First-principles data

Calculations on the Ba-Ca-Pt-Sn compound BaCaPt2Sn2 (P-3m1) with r²SCAN yield a nearest-neighbour Pt–Sn distance of 2.74 Å, a nearest-neighbour Ca–Pt distance of 3.11 Å and a nearest-neighbour Ba–Sn distance of 3.68 Å.

With r²SCAN, we obtain for leonardsenite (MgAlF5·2H2O) a nearest-neighbour O–H distance of 0.97 Å, a nearest-neighbour Al–F distance of 1.80 Å and a nearest-neighbour Mg–F distance of 1.99 Å.

Calculations on hafnium iron boride (Hf2FeB2) (P4/mbm) with r²SCAN yield a closest B–B contact distance of 1.83 Å, a nearest-neighbour Fe–B distance of 2.44 Å and a nearest-neighbour Hf–B distance of 2.46 Å.

Calculations on rubidium calcium lead bromide (Rb3Ca2PbBr9) (P-3m1) with r²SCAN+rVV10 yield a nearest-neighbour Ca–Br distance of 2.82 Å, a nearest-neighbour Pb–Br distance of 2.94 Å and a nearest-neighbour Rb–Br distance of 4.02 Å.

With r²SCAN+rVV10, we obtain for rubidium lead bromide (Rb6PbBr8) (R-3) a nearest-neighbour Pb–Br distance of 3.03 Å and a nearest-neighbour Rb–Br distance of 3.41 Å.

Calculations on the La-Mg-Cu compound LaMg8Cu4 (I4/mmm) with r²SCAN yield a closest Cu–Cu contact distance of 2.66 Å, a nearest-neighbour Mg–Cu distance of 2.77 Å and a nearest-neighbour La–Mg distance of 3.32 Å.

Calculations on B2 O6 Rb3 Tm1 (P-3m1) with r²SCAN yield a nearest-neighbour B–O distance of 1.39 Å, a nearest-neighbour Tm–O distance of 2.24 Å and a nearest-neighbour Rb–O distance of 2.83 Å.

With r²SCAN, we obtain for Ba2Ga4Al (P21/m) a closest Ga–Ga contact distance of 2.58 Å, a nearest-neighbour Ga–Al distance of 2.67 Å and a nearest-neighbour Ba–Ga distance of 3.27 Å.

With r²SCAN+rVV10, we obtain for F7 I1 Xe1 (I4/m) a nearest-neighbour I–F distance of 1.85 Å and a nearest-neighbour Xe–F distance of 2.03 Å.

Calculations on Y2Rh2Ga (C2/c) with r²SCAN yield a nearest-neighbour Rh–Ga distance of 2.53 Å and a nearest-neighbour Y–Rh distance of 2.84 Å.

Calculations on rubidium neptunium oxide (Rb4Np3O10) (I4/mmm) with r²SCAN+U yield a nearest-neighbour Np–O distance of 1.91 Å and a nearest-neighbour Rb–O distance of 2.92 Å.

With r²SCAN+rVV10, we obtain for Ba8AsN2 (C2/m) a nearest-neighbour Ba–N distance of 2.44 Å and a nearest-neighbour Ba–As distance of 3.20 Å.

With r²SCAN+rVV10, we obtain for RbInGa2Br8 (P-3) a nearest-neighbour Ga–Br distance of 2.33 Å, a nearest-neighbour In–Br distance of 3.25 Å and a nearest-neighbour Rb–Br distance of 3.88 Å.

Calculations on lanthanum zinc titanium oxide (La2ZnTi2O8) (P-4m2) with r²SCAN yield a nearest-neighbour Ti–O distance of 1.79 Å, a nearest-neighbour Zn–O distance of 2.02 Å and a nearest-neighbour La–O distance of 2.41 Å.

Calculations on Br2 Cl4 Pu1 Rb2 (C2/m) with r²SCAN+U yield a nearest-neighbour Pu–Cl distance of 2.60 Å, a nearest-neighbour Pu–Br distance of 2.77 Å and a nearest-neighbour Rb–Cl distance of 3.42 Å.

With r²SCAN, we obtain for magnesium rhodium silicide (Mg2RhSi2) (P4/mbm) a closest Si–Si contact distance of 2.36 Å, a nearest-neighbour Rh–Si distance of 2.44 Å and a nearest-neighbour Mg–Si distance of 2.66 Å.

Calculations on the Ca-Ag-Zn compound CaAg2Zn (Pnma) with r²SCAN yield a nearest-neighbour Ag–Zn distance of 2.63 Å and a nearest-neighbour Ca–Zn distance of 3.04 Å.

Calculations on PbNbF7 (P21/m) with r²SCAN yield a nearest-neighbour Nb–F distance of 1.90 Å and a nearest-neighbour Pb–F distance of 2.49 Å.

Calculations on scandium iron nickel germanide (ScFeNiGe2) (I-4m2) with r²SCAN yield a nearest-neighbour Fe–Ge distance of 2.36 Å, a nearest-neighbour Ni–Ge distance of 2.36 Å and a nearest-neighbour Sc–Ge distance of 2.99 Å.

With r²SCAN+rVV10, we obtain for Mg(NH3)2Cl2 (magnesium chloride diammoniate) (Imma) a nearest-neighbour N–H distance of 1.02 Å, a nearest-neighbour Mg–N distance of 2.14 Å and a nearest-neighbour H–Cl distance of 2.52 Å.

With r²SCAN+rVV10, we obtain for Cl8 H2 Nb1 Rb1 (P-1) a nearest-neighbour H–Cl distance of 1.31 Å, a nearest-neighbour Nb–Cl distance of 2.36 Å and a nearest-neighbour Rb–Cl distance of 3.30 Å.

Calculations on manganese aluminum chromium sulfide (MnAlCr4S8) (F-43m) with r²SCAN yield a nearest-neighbour Al–S distance of 2.30 Å, a nearest-neighbour Mn–S distance of 2.35 Å and a nearest-neighbour Cr–S distance of 2.38 Å.

With r²SCAN, we obtain for Hf1 O8 P2 Ra1 (C2/m) a nearest-neighbour P–O distance of 1.51 Å, a nearest-neighbour Hf–O distance of 2.02 Å and a nearest-neighbour Ra–O distance of 2.92 Å.

Calculations on lithium barium neptunium oxide (Li2Ba3NpO6) (C2/m) with r²SCAN yield a nearest-neighbour Li–O distance of 1.87 Å, a nearest-neighbour Np–O distance of 2.14 Å and a nearest-neighbour Ba–O distance of 2.70 Å.